At the DFT (PBEsol) level, hexagonal As1 Sc6 Sn2 (P-62m) shows a minimum optical phonon frequency ω_min at the Γ point (imaginary modes negative) of 89.09 cm^-1.

According to HISS, a (11-20) film of FrLuS2 (about 8 Å thick (on the ordered crystal's own axes), with Rb for the outermost Fr) has an ionization potential (IP) of 5.29 eV.

At the r2SCAN+U level, Cu2NiSiO5 (C2/m) shows a lowest zone-centre optical mode frequency of 114 cm^-1.

According to MACE-MPA-0+D3(BJ) (machine-learned potential), HfZr2S2Se4 (P3m1) (at 1.5 GPa) has an atomic volume of 22.6 Å³/atom.

According to r2SCAN+rVV10, palladium(111) in contact with Ta-terminated tantalum nitride (0001) (ε-TaN structure) (remark: this method failed its lab check) has a work of interfacial separation per unit area of 5.74 J m⁻², a work of adhesion (limited to the metal's work of cohesion) of 3.78 J m⁻² and a contact angle θ of 0 degrees.

According to Boltzmann equation in the hybrid HSE06, tetragonal Cu3 P1 Se4 (I-42m) (temperature: 300) has an orientationally averaged κph at T = 300 K from the BTE with HSE06 force constants of 2.41 W/m-K, a smallest principal value of the HSE06 BTE lattice thermal conductivity tensor at 300 K of 2.34 W/m-K, a highest-to-lowest directional ratio of lattice thermal conductivity κl at 300 K obtained by solving the BTE with HSE06 of 1.09, a HSE06 mean relative line width of the phonon modes at 300 K from the Peierls-Boltzmann equation of 4.84 % and a proportion of lattice thermal conductivity due to interband phonon tunnelling at 300 K (Boltzmann transport, HSE06) of 5.67 %.

At the PBEsol+SOC level, trigonal Cr1 Hf2 N1 (P-3m1) shows a net magnetic moment μ of 0.00 Bohr magnetons per atom.

According to DFT (r2SCAN), tetragonal Co1 Pt2 Ti1 (I4/mmm) has a free-carrier plasma energy without interband screening of 4.59 eV, a lowest principal unscreened plasma frequency of 4.06 eV, a ħω of the lowest plasmon of 21.24 eV, an onset of interband transitions of 0.37 eV, a solar-weighted absorptance of an optically thick sample of 42 % and a visible transmittance T_vis at a film thickness of 10 nm of 11 %.

At the r2SCAN+U level, trigonal Ba1 O6 Pu1 Ti1 (P-31c) shows a Pu local moment of 2.13 Bohr magnetons and an O local moment of -0.09 Bohr magnetons.

At the DFT (r2SCAN) level, tetragonal Fe1 Ni4 Rh4 (I4/mmm) shows a calculated bandgap energy of 0.00 eV.

According to DFT (r2SCAN), Cs3Ca2CdF9 (P-3m1) has an E_form of -3.40 eV/atom.

According to DFT (PBEsol), Cd substituting for Ag (site 2 of 2) in AuAg2GeSe4 (I-4) (1 in 8) has a density of states within about 0.4 eV of the Fermi energy of 0.427 states/eV per atom.

According to r2SCAN+U, cubic Ca3 Mo2 O12 Si3 (Ia-3d) has a Vzz at the Ca nucleus of -3.21 ×10²¹ V/m², a Ca-site field-gradient asymmetry parameter of 0.47, an absolute value of eQV_zz/h at the calcium nucleus of 3.17 MHz, a highest-frequency Ca NQR line of 0.664 MHz, a Vzz at the Mo nucleus of 2.48 ×10²¹ V/m² and a Mo-site field-gradient asymmetry parameter of 0.00.

According to hybrid DFT (HSE06), orthorhombic Ag2 Cr1 F8 Ga1 (Cmmm) has a calculated bandgap energy of 4.06 eV.

According to DFT (r2SCAN), tetragonal Al4 Au3 La2 Zr1 (P-4m2) has a ⟨q_Bader⟩(La) of 1.51 e, a ⟨q_Bader⟩(Zr) of 1.04 e, a ⟨q_Bader⟩(Au) of -2.63 e and a ⟨q_Bader⟩(Al) of 0.96 e.

According to DFT (PBEsol), rhombohedral Pd2 Sb1 Sn4 (R-3m) has a minimum optical phonon frequency ω_min at the Γ point (imaginary modes negative) of 38.37 cm^-1.

According to DFT (r2SCAN), triclinic Mg3 N6 Ti2 V1 (P-1) has a bulk-to-shear modulus ratio of 1.20, a speed of longitudinal sound waves of 9.55 km/s, a shear wave velocity of 6.00 km/s, an average acoustic velocity of 6.61 km/s, a characteristic Debye temperature Θ of 923 K and a glass limit of κ_lat of 2.6 W/m-K.

At the r2SCAN+rVV10 level, hexagonal Ba1 Sb1 (P-62m) shows an elastic stiffness C11 of 50.3 GPa, an elastic stiffness C12 of 26.5 GPa, an elastic stiffness C13 of 21.3 GPa, an elastic stiffness C33 of 45.1 GPa and an elastic stiffness C44 of 21.1 GPa.

According to DFT (r2SCAN), monoclinic Li2 Pa1 S4 Ti1 (P2/m) has an absolute local spin moment on Pa including SOC of 0.83 Bohr magnetons and an absolute local spin moment on Ti including SOC of 1.24 Bohr magnetons.

According to r2SCAN+SOC, a neutral missing Te atom (v(Te)) (site 1 of 3) in monoclinic Pd1 Ta2 Te6 (C2/m) (27-atom cell) has a density of states within about 0.4 eV of the Fermi energy of 0.382 states/eV per atom.

At the PET-MAD-S 1.6 (machine-learned potential) level, pyrite FeS2 (Pa-3) shows a mean phonon thermal conductivity κph at a temperature of 300 K of 34.17 W/m-K and an average lattice thermal conductivity of the isotopically pure crystal at 300 K of 36.04 W/m-K. In experiments on it, the thermal conductivity is 38 W/(m K) (273 K).

At the DFT (r2SCAN) level, L10 CoPt (P4/mmm) shows a logarithmic volume derivative of the magnetic moment of 0.32 and a bulk modulus −V(∂P/∂V) of 228 GPa.

At the r2SCAN+rVV10 level, the alpha-NF3 (100) surface shows a surface formation energy of 0.09 J m⁻².

According to DFT (r2SCAN), the tetragonal Si1 Zr2 (101) surface (I4/mcm) has an electron work function of 3.26 eV.

At the r2SCAN + spin-orbit coupling level, electron carriers in orthorhombic Hf1 S5 Sr2 Zn1 (Cmc21) shows a Seebeck coefficient (1e+18 cm⁻³ doping, 900 K) of -615 μV K⁻¹, a Seebeck coefficient (1e+19 cm⁻³ doping, 900 K) of -417 μV K⁻¹, a Seebeck coefficient (1e+20 cm⁻³ doping, 900 K) of -222 μV K⁻¹ and a Seebeck coefficient (1e+21 cm⁻³ doping, 900 K) of -56 μV K⁻¹.

According to DFT (r2SCAN), hexagonal Ga1 Mg2 Pd1 (P63/mmc) (remark: metallic, and in good metals electrons carry most of the heat) has a bulk-to-shear modulus ratio of 1.83, a speed of longitudinal sound waves of 5.17 km/s, a shear wave velocity of 2.91 km/s, an average acoustic velocity of 3.23 km/s, a characteristic Debye temperature Θ of 368 K and a glass limit of κ_lat of 0.89 W/m-K.

According to DFT (r2SCAN), tetragonal ordered Ta0.5Nb0.5W2Mo (P-4m2) has an imaginary dielectric function ε2 (interband only) at 0.5 eV of 44, an imaginary dielectric function ε2 (interband only) at 0.75 eV of 36, an imaginary dielectric function ε2 (interband only) at 1 eV of 34, an imaginary dielectric function ε2 (interband only) at 1.25 eV of 33, an imaginary dielectric function ε2 (interband only) at 1.5 eV of 32 and an imaginary dielectric function ε2 (interband only) at 2 eV of 20.

At the hybrid DFT (HSE06) level, the orthorhombic O4 Pb3 (110) surface (Pbam) (top layer O, then 2 Pb, from the bulk band edges) shows a surface electron affinity (EA) of 3.69 eV.

According to DFT (PBEsol), orthorhombic Al4 Rh5 Ti3 (Pmm2) has a density of 7.435 g/cm3, a mean distance to the closest neighbouring atom of 2.573 Å, a unit-cell parameter a of 2.987 Å, a lattice parameter b of 4.216 Å, a cell parameter along the c axis of 13.58 Å and a mean first-shell distance at the Rh site of 2.742 Å.

According to r2SCAN + spin-orbit coupling, holes in triclinic C2H6BiN9OS (P-1) has a Seebeck coefficient (1e+18 cm⁻³ doping, 300 K) of 653 μV K⁻¹, a Seebeck coefficient (1e+19 cm⁻³ doping, 300 K) of 455 μV K⁻¹, a Seebeck coefficient (1e+20 cm⁻³ doping, 300 K) of 258 μV K⁻¹ and a Seebeck coefficient (1e+21 cm⁻³ doping, 300 K) of 74 μV K⁻¹.

According to DFT (r2SCAN), Hf2ZrNi2Pd2As4 (Pm) has an atomic volume of 17.0 Å³/atom.

At the hybrid DFT (HSE06) level, rhombohedral ordered Ge0.3Si0.7 (R3m) (+1.5% biaxial strain in the (0001) plane, other dimensions held) shows a minimum optical phonon frequency ω_min at the Γ point (imaginary modes negative) of 66.88 cm^-1.